Formula & Symmetry & Functional & Remark & Result \\
\hline
SnS & Cmcm & HSE06 + spin-orbit coupling & - & intrinsic Saa(900 K) -680 uV/K; thermoelectric power of the undoped crystal parallel to the b axis at 900 K -278 uV/K; intrinsic Scc(900 K) -91 uV/K \\
monoclinic BiSrO3 & C2/m & r2SCAN + spin-orbit coupling & The undoped crystal's own electrons and holes change the coefficient by 10 μV/K or more up to 10¹⁸ per cm³ at 600 K and up to 10¹⁹ at 900 K, and the second set's often at heavier doping and lower temperature too. Those values, of which some even have their sign reversed, hang on the gap, and on giving electrons and holes the same relaxation time. r2SCAN usually makes a gap too narrow. HSE06 gives these bands a gap of 0.97 eV & undoped Seebeck coefficient at 300 K -343 uV/K; undoped Seebeck coefficient at 600 K -172 uV/K; undoped Seebeck coefficient at 900 K -128 uV/K \\
Sb2Se2S & R3m & HSE06 + spin-orbit coupling & - & intrinsic Saa(300 K) -434 uV/K; intrinsic Saa(600 K) -180 uV/K; intrinsic Saa(900 K) -112 uV/K; intrinsic Scc(600 K) 377 uV/K; intrinsic Scc(900 K) 372 uV/K \\
orthorhombic IrSbS & Pca21 & HSE06 + spin-orbit coupling & - & undoped Seebeck coefficient at 900 K -138 uV/K \\
monoclinic HgCu2GeSe2S2 & C2 & r2SCAN + spin-orbit coupling & The undoped crystal's own electrons and holes change the coefficient by 10 μV/K or more up to 10¹⁹ per cm³ at 300 K, up to 10²⁰ at 600 K and up to 10²⁰ at 900 K, and the second set's often at heavier doping and lower temperature too. Those values, of which some even have their sign reversed, hang on the gap, and on giving electrons and holes the same relaxation time. r2SCAN usually makes a gap too narrow. HSE06 gives these bands a gap of 0.74 eV & undoped Seebeck coefficient at 300 K -96 uV/K; undoped Seebeck coefficient at 600 K -69 uV/K; undoped Seebeck coefficient at 900 K -69 uV/K \\
orthorhombic La2Li2Si3 & Cmcm & r2SCAN + spin-orbit coupling & The undoped crystal's own electrons and holes change the coefficient by 10 μV/K or more up to 10²⁰ per cm³ at 300 K, up to 10²¹ at 600 K and up to 10²¹ at 900 K, and the second set's often at heavier doping and lower temperature too. Those values, of which some even have their sign reversed, hang on the overlap, and on giving electrons and holes the same relaxation time. r2SCAN can close a real gap. HSE06 gives these bands no gap & intrinsic Saa(300 K) -16 uV/K; intrinsic Saa(600 K) -22 uV/K; intrinsic Saa(900 K) -19 uV/K; thermoelectric power of the undoped crystal parallel to the b axis at 300 K 3 uV/K; thermoelectric power of the undoped crystal parallel to the b axis at 600 K -1 uV/K; thermoelectric power of the undoped crystal parallel to the b axis at 900 K -12 uV/K \\
CoGeS & P21/c & r2SCAN + spin-orbit coupling & The undoped crystal's own electrons and holes change the coefficient by 10 μV/K or more up to 10¹⁸ per cm³ at 300 K, up to 10²⁰ at 600 K and up to 10²⁰ at 900 K, and the second set's often at heavier doping and lower temperature too. Those values hang on the gap, and on giving electrons and holes the same relaxation time. r2SCAN usually makes a gap too narrow. HSE06 gives these bands a gap of 0.39 eV & S (undoped, highest-σ direction, 300 K) 289 uV/K; S (undoped, highest-σ direction, 600 K) 179 uV/K; S (undoped, highest-σ direction, 900 K) 134 uV/K; Seebeck coefficient α without doping (second most conductive axis, T = 300 K) 312 uV/K; Seebeck coefficient α without doping (second most conductive axis, T = 600 K) 177 uV/K; Seebeck coefficient α without doping (second most conductive axis, T = 900 K) 28 uV/K \\
orthorhombic Ni2BaP4 & - & r2SCAN + spin-orbit coupling & The undoped crystal's own electrons and holes change the coefficient by 10 μV/K or more up to 10²¹ per cm³ at 300 K, up to 10²¹ at 600 K and up to 10²¹ at 900 K, and the second set's often at heavier doping and lower temperature too. Those values hang on the overlap, and on giving electrons and holes the same relaxation time. r2SCAN can close a real gap. HSE06 gives these bands no gap & intrinsic Scc(300 K) 10 uV/K; intrinsic Scc(600 K) 20 uV/K; intrinsic Scc(900 K) 27 uV/K \\
chalcopyrite CdGeAs2 & I-42d & r2SCAN + spin-orbit coupling & The undoped crystal's own electrons and holes change the coefficient by 10 μV/K or more up to 10¹⁹ per cm³ at 600 K and up to 10¹⁹ at 900 K, and the second set's often at heavier doping and lower temperature too. Those values, of which some even have their sign reversed, hang on the gap, and on giving electrons and holes the same relaxation time. r2SCAN usually makes a gap too narrow. HSE06 gives these bands a gap of 0.52 eV & intrinsic Saa(300 K) -202 uV/K; intrinsic Saa(600 K) -112 uV/K; intrinsic Saa(900 K) -85 uV/K; intrinsic Scc(300 K) -140 uV/K; intrinsic Scc(600 K) -107 uV/K; intrinsic Scc(900 K) -85 uV/K \\
orthorhombic Sn2Li7 & Cmmm & r2SCAN + spin-orbit coupling & The undoped crystal's own electrons and holes change the coefficient by 10 μV/K or more up to 10²⁰ per cm³ at 300 K, up to 10²¹ at 600 K and up to 10²¹ at 900 K, and the second set's often at heavier doping and lower temperature too. Those values, of which some even have their sign reversed, hang on the overlap, and on giving electrons and holes the same relaxation time. r2SCAN can close a real gap. HSE06 gives these bands no gap & intrinsic Saa(300 K) -21 uV/K; intrinsic Saa(600 K) -34 uV/K; intrinsic Saa(900 K) -37 uV/K; thermoelectric power of the undoped crystal parallel to the b axis at 300 K -13 uV/K; thermoelectric power of the undoped crystal parallel to the b axis at 600 K -13 uV/K; thermoelectric power of the undoped crystal parallel to the b axis at 900 K -6 uV/K \\
orthorhombic Bi2CaO5 & Cmcm & r2SCAN + spin-orbit coupling & The undoped crystal's own electrons and holes change the coefficient by 10 μV/K or more up to 10²¹ per cm³ at 300 K, up to 10²¹ at 600 K and up to 10²¹ at 900 K, and the second set's often at heavier doping and lower temperature too. Those values, of which some even have their sign reversed, hang on the overlap, and on giving electrons and holes the same relaxation time. r2SCAN can close a real gap. HSE06 gives these bands no gap & undoped Seebeck coefficient at 300 K -3 uV/K; undoped Seebeck coefficient at 600 K -5 uV/K; undoped Seebeck coefficient at 900 K -6 uV/K \\
tetragonal HgTl2SiSe4 & I-42m & r2SCAN + spin-orbit coupling & The undoped crystal's own electrons and holes change the coefficient by 10 μV/K or more up to 10¹⁸ per cm³ at 900 K, and the second set's often at heavier doping and lower temperature too. Those values hang on the gap, and on giving electrons and holes the same relaxation time. r2SCAN usually makes a gap too narrow. HSE06 gives these bands a gap of 1.10 eV & intrinsic Saa(600 K) 134 uV/K; intrinsic Saa(900 K) 13 uV/K; intrinsic Scc(600 K) -736 uV/K; intrinsic Scc(900 K) -505 uV/K \\
orthorhombic In4RhCa & Pmma & r2SCAN + spin-orbit coupling & The undoped crystal's own electrons and holes change the coefficient by 10 μV/K or more up to 10²¹ per cm³ at 300 K, up to 10²¹ at 600 K and up to 10²¹ at 900 K, and the second set's often at heavier doping and lower temperature too. Those values, of which some even have their sign reversed, hang on the overlap, and on giving electrons and holes the same relaxation time. HSE06 gives these bands no gap & undoped Seebeck coefficient at 300 K 0 uV/K; undoped Seebeck coefficient at 600 K 1 uV/K; undoped Seebeck coefficient at 900 K 3 uV/K \\
RbAu(SeO4)2 & C2/m & r2SCAN + spin-orbit coupling & The holes are so heavy that they may hop rather than move in bands, which the calculation assumes & S (undoped, highest-σ direction, 900 K) -628 uV/K; Seebeck coefficient α without doping (second most conductive axis, T = 900 K) -382 uV/K; zero-doping Seebeck coefficient at 900 K in the third most conductive principal direction -499 uV/K \\
monoclinic YSbS3 & P21/m & HSE06 + spin-orbit coupling & - & S (undoped, highest-σ direction, 900 K) -386 uV/K; Seebeck coefficient α without doping (second most conductive axis, T = 900 K) 782 uV/K; zero-doping Seebeck coefficient at 900 K in the third most conductive principal direction 258 uV/K \\
La3SnO6 & Cmc21 & HSE06 + spin-orbit coupling & - & intrinsic Scc(300 K) 0 uV/K; intrinsic Scc(600 K) 1 uV/K \\
hexagonal AuLuSi & P-6m2 & r2SCAN + spin-orbit coupling & The undoped crystal's own electrons and holes change the coefficient by 10 μV/K or more up to 10²⁰ per cm³ at 300 K, up to 10²⁰ at 600 K and up to 10²¹ at 900 K, and the second set's often at heavier doping and lower temperature too. Those values, of which some even have their sign reversed, hang on the overlap, and on giving electrons and holes the same relaxation time. r2SCAN can close a real gap. HSE06 gives these bands no gap & intrinsic Saa(300 K) 0 uV/K; intrinsic Saa(600 K) 0 uV/K; intrinsic Saa(900 K) 0 uV/K; intrinsic Scc(300 K) -47 uV/K; intrinsic Scc(600 K) -78 uV/K; intrinsic Scc(900 K) -94 uV/K \\
tetragonal SnCd2GeAs4 & I-4 & r2SCAN + spin-orbit coupling & The undoped crystal's own electrons and holes change the coefficient by 10 μV/K or more up to 10¹⁸ per cm³ at 300 K, up to 10¹⁹ at 600 K and up to 10²⁰ at 900 K, and the second set's often at heavier doping and lower temperature too. Those values, of which some even have their sign reversed, hang on the gap, and on giving electrons and holes the same relaxation time. r2SCAN usually makes a gap too narrow. HSE06 gives these bands a gap of 0.39 eV & intrinsic Saa(300 K) -90 uV/K; intrinsic Saa(600 K) -72 uV/K; intrinsic Saa(900 K) -66 uV/K; intrinsic Scc(300 K) -83 uV/K; intrinsic Scc(600 K) -70 uV/K; intrinsic Scc(900 K) -61 uV/K \\
monoclinic silicon monotelluride (SiTe) & Cm & r2SCAN + spin-orbit coupling & The undoped crystal's own electrons and holes change the coefficient by 10 μV/K or more up to 10¹⁸ per cm³ at 600 K and up to 10¹⁹ at 900 K, and the second set's often at heavier doping and lower temperature too. Those values, of which some even have their sign reversed, hang on the gap, and on giving electrons and holes the same relaxation time. r2SCAN usually makes a gap too narrow. HSE06 gives these bands a gap of 0.92 eV & undoped Seebeck coefficient at 600 K -101 uV/K; undoped Seebeck coefficient at 900 K -87 uV/K \\
tetragonal TaCuAg2Te4 & P-42m & r2SCAN + spin-orbit coupling & - & intrinsic Saa(600 K) 560 uV/K; intrinsic Saa(900 K) 406 uV/K; intrinsic Scc(600 K) -42 uV/K; intrinsic Scc(900 K) 67 uV/K \\
monoclinic BiSbTe3 & P21/m & HSE06 + spin-orbit coupling & - & undoped Seebeck coefficient at 300 K -118 uV/K; undoped Seebeck coefficient at 600 K -59 uV/K; undoped Seebeck coefficient at 900 K -38 uV/K \\
Ag2HgGeTe3S & Cm & r2SCAN + spin-orbit coupling & The undoped crystal's own electrons and holes change the coefficient by 10 μV/K or more up to 10¹⁹ per cm³ at 600 K and up to 10²⁰ at 900 K, and the second set's often at heavier doping and lower temperature too. Those values, of which some even have their sign reversed, hang on the gap, and on giving electrons and holes the same relaxation time. r2SCAN usually makes a gap too narrow. HSE06 gives these bands a gap of 0.62 eV & S (undoped, highest-σ direction, 300 K) -121 uV/K; S (undoped, highest-σ direction, 600 K) -139 uV/K; S (undoped, highest-σ direction, 900 K) -143 uV/K; Seebeck coefficient α without doping (second most conductive axis, T = 300 K) -124 uV/K; Seebeck coefficient α without doping (second most conductive axis, T = 600 K) -138 uV/K; Seebeck coefficient α without doping (second most conductive axis, T = 900 K) -190 uV/K \\
PtS2 & R-3m & r2SCAN + spin-orbit coupling & The undoped crystal's own electrons and holes change the coefficient by 10 μV/K or more up to 10¹⁸ per cm³ at 900 K, and the second set's often at heavier doping and lower temperature too. Those values hang on the gap, and on giving electrons and holes the same relaxation time. r2SCAN usually makes a gap too narrow. HSE06 gives these bands a gap of 1.77 eV & undoped Seebeck coefficient at 600 K -484 uV/K; undoped Seebeck coefficient at 900 K -347 uV/K \\
Ag2InBS4 & I-4 & r2SCAN + spin-orbit coupling & - & intrinsic Saa(900 K) -478 uV/K; intrinsic Scc(900 K) -745 uV/K \\